{"compound": "amorphous Co73Nb16Fe6Si5", "method": "DFT (r2SCAN)", "remark": "a learned potential made the glass; some cells are partly ordered", "harmonic heat capacity (100 K) [J/(g K)]": 0.222, "harmonic heat capacity (150 K) [J/(g K)]": 0.297, "harmonic heat capacity (200 K) [J/(g K)]": 0.335, "harmonic heat capacity (250 K) [J/(g K)]": 0.355, "harmonic heat capacity (300 K) [J/(g K)]": 0.367, "harmonic heat capacity (400 K) [J/(g K)]": 0.380}